1. NiSi2 contact on CdTe(001): DFT (r2SCAN) interface energy 1.07 J/m²
2. BaPtAuZn2 in I4mm, #107: DFT (r2SCAN) shear modulus 17.4 GPa, Young's modulus 48.4 GPa, Poisson ratio 0.39, density 10 g/cm³, hydrostatic bulk modulus 71.2 GPa, universal anisotropy index 1.9
3. TaPt4Be3 in P4/mmm, #123: DFT (r2SCAN) formation energy -0.77 eV/atom
4. Sc2MnCo3 in P63/mmc: rev-vdW-DF2 volume 13.3 Å³/atom
5. cubic CsGeBr3: r²SCAN+rVV10 gap slope with pressure -190 meV/GPa, calculated gap slope with log volume 5.37 eV, calculated least direct gap slope with log volume 5.37 eV, hydrostatic bulk modulus 28.2 GPa
6. NbVFe in Imma: hybrid DFT (HSE06) lowest optical phonon at the zone centre (negative if imaginary) 83.00 cm⁻¹
7. SrGe2As2 in P42mc, #105: hybrid DFT (HSE06) calculated band gap 0.51 eV
8. Bi4Te5Se in C2/m, #12: r²SCAN+rVV10 mean Bader basin volume (Bi) 26.8 Å³, mean Bader basin volume (Te) 42.4 Å³, mean Bader basin volume (Se) 30.9 Å³
9. Zn0.5Mg0.5TiO3 in R-3, #148, chemically disordered alloy: hybrid DFT (HSE06) gaps to the conduction edge at other points (near k = (0.13, 0.11, 0.35)) 5.16 eV
10. Ba3Sc2Cu2O5S2 in I4/mmm, #139: DFT (PBEsol) mean electron effective mass 0.46 m_e
11. Rb2MoBr2F4 in I4/mmm, #139: r²SCAN+U+rVV10 formation energy -2.46 eV/atom
12. BeMn8SiB10O24Te2 in P-4, #81: r²SCAN+U volume 11.2 Å³/atom